| formula | symmetry | method | result |
|---|---|---|---|
| orthorhombic CrIrSi₂ | Pmn2₁, No. 31 | r²SCAN | conventional cell volume 110.1 Å³; number of formula units Z 2 |
| Sr2NiRuO6 | I4/m | r²SCAN | conventional cell volume 236.6 Å³; number of atoms in the cell 20 |